{"formula": "orthorhombic In7Cu5La", "sg": "Imm2, #44", "xc": "DFT (r2SCAN)", "mean Bader basin volume (La) [Å³]": 22.9, "mean Bader basin volume (Cu) [Å³]": 15.4, "mean Bader basin volume (In) [Å³]": 21.3}
{"formula": "hexagonal Al3MnZr3Si2", "sg": "P-62m, #189", "xc": "hybrid DFT (HSE06)", "calculated band gap [eV]": 0.00}
{"formula": "hexagonal hafnium nitride", "sg": "P63/mmc, #194", "case": "C atom occupying a N lattice site, 1 in 24", "xc": "MACE-MPA-0 (machine-learned potential)", "substitution energy [eV]": 1.50}
{"formula": "monoclinic Ta2Ti4C3As3", "sg": "C2/c, #15", "xc": "DFT (r2SCAN)", "electrons per atom (filled shells, Ti 3d)": 2.9, "band centre from the Fermi level (filled shells, Ti 3d) [eV]": -2.64, "electrons per atom (filled shells, Ta 5d)": 3.9, "electrons per atom (filled shells, C 2p)": 3.4, "band centre from the Fermi level (filled shells, C 2p) [eV]": -3.82, "electrons per atom (filled shells, As 4s)": 1.6}